Computed values

r2SCAN gives wurtzite-derived orthorhombic ZnSnN2 [Pna2_1, #33] a mass density of 6.54 g cm⁻³, an energy relative to the most stable decomposition products of -71 meV atom⁻¹ and a cohesive energy E_c of 3.67 eV atom⁻¹. r²SCAN+rVV10 gives non-crystalline Hf0.71Ta0.12Al0.1Zr0.07O2.01 (remark: a learned potential made the glass) a ρ of 8.54 g cm⁻³.